Computed values

* NbIO$_{4}$F$_{2}$ (P1): PBEsol+DMFT largest lasting moment of a d shell in the paramagnet 0.000 μB, largest instantaneous moment of a d shell 1.341 μB
* Ca$_{4}$PdN$_{2}$ (Cmcm), $\mathrm{O_{N}}$ defect, at the chemical potential limit most favorable to the defect: r2SCAN with HSE06 band edges (remark: further charges may be stable) formation energy with Fermi level at valence band top (charge +1) -0.32 eV
* SrYBO$_{4}$ (P2$_{1}$/m): HSE06 theoretical least direct gap 6.24 eV, theoretical band gap with spin-orbit coupling 6.13 eV
* Al$_{2}$SnO(BO$_{3}$)$_{2}$ (R32), free holes: HSE06+SOC (remark: The holes are so heavy that they may hop rather than move in bands, which the calculation assumes) Seebeck coefficient at 600 K (doping 1e+18 per cm³) 827 μV/K, Seebeck coefficient at 600 K (doping 1e+19 per cm³) 628 μV/K, Seebeck coefficient at 600 K (doping 1e+20 per cm³) 430 μV/K, Seebeck coefficient at 600 K (doping 1e+21 per cm³) 228 μV/K